DFT results

Formula  Symmetry  System  observed  Theory  Remark  Top optical phonon [cm-1]
ZrWSe2Te2  P2/m  -  -  rev-vdW-DF2  without LO-TO splitting  252
CdHg₃Se₃Te  R3m  -  -  GGA-PBEsol  without LO-TO splitting  173
CV₂  P3̄m1  -  -  GGA-PBEsol  without LO-TO splitting  703
Sr₃CaCoO₆  R3̄c  -  -  r2SCAN+U  without LO-TO splitting  551
NaZnIrH6  F-43m  -  -  GGA-PBEsol  without LO-TO splitting  2116
rhombohedral Bi  R-3m  +1.5% uniaxial strain along [1-100]  unstrained Bi (rhombohedral, R-3m): highest zone-centre phonon = 100 cm⁻¹ (inelastic neutron scattering)  HSE12s  without LO-TO splitting  115
CaTiF6  Fm-3m  -1% uniaxial strain along [110]  -  GGA-PBEsol  without LO-TO splitting  643
KMgCuS2  P2/c  +1.5% shear strain between [001] and [010]  -  GGA-PBEsol  without LO-TO splitting  420
GaAlAsP  R3m  -  -  r2SCAN meta-GGA  without LO-TO splitting  427
Hf₂ZrSnSe₈  P3m1  sheared by +2.4% between the [112̄0] and [0001] axes  -  rVV10  without LO-TO splitting  245
PdIn₂  Fm3̄m  -  -  PET-OMAD-S (machine-learned potential)  without LO-TO splitting  151
AgAlSiS₄  I4̄  -  -  N12  without LO-TO splitting  532
Li₂SnGeSe₄  I4̄2m  -  -  r2SCAN meta-GGA  without LO-TO splitting  364
CsPdO₆Br  P312  lattice fixed to that of CsPdO₆I  -  GGA-PBEsol  without LO-TO splitting  627
C4H8N2O6U  C2/c  -  -  r2SCAN+rVV10  without LO-TO splitting  3431
Hf2PdSi2  Immm  at 1.5 GPa  -  PET-OMat-S (machine-learned potential)  without LO-TO splitting  442
Zn₃MoO₆  R3̄  -  -  r2SCAN meta-GGA  without LO-TO splitting  812
Sc2Ir3Zn  P-3m1  -  -  PET-OMat-S (machine-learned potential)  without LO-TO splitting  269
Zn₅SSe₂Te₂  Cm  -  -  GGA-PBEsol  without LO-TO splitting  296
Cs₂SrRuO₆  Fm3̄m  -  -  r2SCAN meta-GGA  without LO-TO splitting  760
spinel Ni₂GeO₄  -  at 4 GPa  -  HSE12s  without LO-TO splitting  822
YCuS2  P2/m  -  -  r2SCAN meta-GGA  without LO-TO splitting  334
CaMg₂Rh  Pnma  -  -  r2SCAN meta-GGA  without LO-TO splitting  300
Mg₂ScO₂(BO₃)  Pbam  -  -  r2SCAN meta-GGA  without LO-TO splitting  1328
InGeSbTe₃  P3m1  -  -  SevenNet-0 (machine-learned potential)  without LO-TO splitting  165
SrTa₂O₆  P3̄1m  -  -  r2SCANh  without LO-TO splitting  780
Sc₂Pt₄AlGe  Amm2  -  -  GGA-PBEsol  without LO-TO splitting  378
TaRh  Pnma  -  -  PET-OMat-S (machine-learned potential)  without LO-TO splitting  209
GaBiO₄  Cmmm  sheared by +2.25% between the [100] and [001] axes  -  GGA-PBEsol  without LO-TO splitting  675
InAl₂N₃  Imm2  -  -  GGA-PBEsol  without LO-TO splitting  714
GeSb₄Se₇  P3̄m1  -  -  r2SCAN+rVV10  has imaginary modes; without LO-TO splitting  212
KAuTe  F4̄3m  -  -  PET-MAD-S 1.6 (machine-learned potential)  without LO-TO splitting  161